At the r²SCAN level, Na₃HoTm₂S₆ (C2/m, #12) (remark: 4f levels left out) shows an energy above hull (E_hull) of 0.0 meV/atom and a volumetric mass density of 4.80 g/cm^3.
At the r2SCAN with HSE06 band edges level, Cl_O in orthorhombic CaZrO₃ (Pnma, #62) (4c position, (x, y, z) = (0.46, 0.25, 0.61)) (remark: further charges may be stable) shows a zero-phonon line energy E_ZPL for capture of a hole by the defect with charge 0 of 5.41 eV, a lattice reorganization energy λ (h⁺ capture, initial q = 0) of 0.78 eV, a mean phonon energy ħω for hole capture at q = 0 of 77 meV, a lower bound on the Huang–Rhys factor S for hole capture in charge state 0 of 10.1, a crossing-point barrier for nonradiative multiphonon hole capture by the center in charge state 0 of 6.90 eV and an emission peak energy for radiative hole capture in charge state 0 of 4.63 eV.